According to PBEsol+DMFT, the (110) surface plane of Al₅Co₄Fe (P4/mmm) (6.0 Å thick film) has a γel of 99.30 mJ/(mol K²). At the PBEsol+DMFT level, Ga₈NiCuRh₆ (I4/mmm) shows a γel of 13.25 mJ/(mol K²). At the r2SCAN, harmonic level, Ca4ZnO5 (R-3m) shows a ratio of the frequencies just above and just below the lowest phonon gap in r2SCAN (1 for a gapless spectrum) of 1, a zero-point vibrational energy (ZPVE) from the r2SCAN meta-GGA of 53.9 meV/atom and a r2SCAN phonon entropy Sph(298 K) of 212 J/(mol K). At the PBEsol+DMFT level, Ni₃Sb (P6₃/mmc) shows a γel of 11.936 mJ/(mol K²). According to r2SCAN+U, NiLiAsO₄ (Pnma) has a S_vib at 50 K of 4.9 J/(mol K), a S_vib at 100 K of 25.9 J/(mol K), a S_vib at 200 K of 77.7 J/(mol K), a S_vib at 298 K of 123.2 J/(mol K), a S_vib at 600 K of 225.4 J/(mol K) and a S_vib at 1000 K of 309.4 J/(mol K). At the a learned potential, harmonic, on a structure that the potential relaxed and DFT didn't level, Zn₆Ba₂Ge₃ (P6̄2m) shows an edge ratio ν_high/ν_low of the lowest-lying vibrational band gap predicted by an ML potential (1 for a gapless spectrum) of 1.06, a zero-point energy from a machine-learned potential of 23.3 meV/atom and a vibrational contribution to the entropy at T = 298 K (ML potential) of 441 J/(mol K). At the PBEsol+DMFT level, NiCoRu (Pmm2) shows a γel of 27.717 mJ/(mol K²). According to r²SCAN, antiperovskite InTb₃N has a S_vib at 50 K of 25.5 J/(mol K), a S_vib at 100 K of 73.0 J/(mol K), a S_vib at 200 K of 140.0 J/(mol K), a S_vib at 298 K of 185.0 J/(mol K), a S_vib at 600 K of 268.5 J/(mol K) and a S_vib at 1000 K of 331.5 J/(mol K). At the r²SCAN level, Ni2Pt6Zn (P42/mnm) shows a hull distance of 22 meV/atom, an E_coh of 5.20 eV/atom, a D(EF) of 0.71 per eV per atom, a bare Sommerfeld coefficient of 15.12 mJ/(mol K²), a crystal density of 17.7 g/cm3 and a heat of formation with spin-orbit effects included of -0.197 eV/atom. At the r²SCAN level, RbC₂O₂ (C2/m) shows a molar heat capacity at constant volume at 50 K of 30.0 J/(mol K), a molar heat capacity at constant volume at 100 K of 50.0 J/(mol K), a molar heat capacity at constant volume at 200 K of 67.5 J/(mol K), a molar heat capacity at constant volume at 298 K of 79.0 J/(mol K), a molar heat capacity at constant volume at 600 K of 102.0 J/(mol K) and a molar heat capacity at constant volume at 1000 K of 114.0 J/(mol K). According to r2SCAN, harmonic, ScBa₂SbO₆ (Fm3̄m) has a r2SCAN phonon entropy Sph(298 K) of 221 J/(mol K), a highest Γ-point phonon frequency without LO-TO splitting (r2SCAN) of 748 cm^-1, a r2SCAN most negative phonon frequency (0 if no imaginary modes) of 0 cm^-1, a r2SCAN wavenumber of the lowest Γ-point optical phonon (negative when imaginary) of 120 cm^-1, an average phonon frequency ⟨ω⟩ calculated with r2SCAN of 312 cm^-1 and a zero-point vibrational energy (ZPVE) from the r2SCAN meta-GGA of 58.0 meV/atom. According to harmonic phonons (r2SCAN+U, with PBEsol+U's Born charges), Ti₂FeO₅ (Cmcm) has a phonon entropy at 298 K calculated with r²SCAN+U of 141.6 J/(mol K), a harmonic lattice specific heat at T = 298 K at the r²SCAN+U level of 150.4 J/(mol K), a minimum phonon frequency over cell-doubling q-points calculated with r2SCAN+U (negative values indicate imaginary modes) of 62 cm^-1, an upper limit over lower limit of the lowest-frequency gap in the r2SCAN+U phonon spectrum (set to 1 without a gap) of 1, a r2SCAN+U wavenumber of the highest optical mode at Γ excluding the non-analytical term of 764 cm^-1 and a lowest phonon frequency ω_min in r2SCAN+U (negative if imaginary, otherwise set to 0) of 0 cm^-1. At the r²SCAN level, CdHgSr (P6̄m2) shows a hull distance of 8 meV/atom, an E_coh of 1.58 eV/atom, a D(EF) of 0.62 per eV per atom, a bare Sommerfeld coefficient of 4.41 mJ/(mol K²), a crystal density of 7.65 g/cm3 and a heat of formation with spin-orbit effects included of -0.513 eV/atom. At the r²SCAN level, SrZn11Al (C2/m) shows a hull distance of 76 meV/atom, an E_coh of 1.80 eV/atom, a D(EF) of 0.21 per eV per atom, a bare Sommerfeld coefficient of 6.4 mJ/(mol K²) and a crystal density of 6.65 g/cm3. According to PBEsol+DMFT, Sn₂RuMgO₆ (C2/m) has a γel of 29.40 mJ/(mol K²). According to r²SCAN, Ba12Au6N (R-3) has a hull distance of 23 meV/atom, an E_coh of 3.21 eV/atom, a D(EF) of 0.66 per eV per atom, a bare Sommerfeld coefficient of 29.6 mJ/(mol K²), a crystal density of 6.05 g/cm3 and a heat of formation with spin-orbit effects included of -0.593 eV/atom.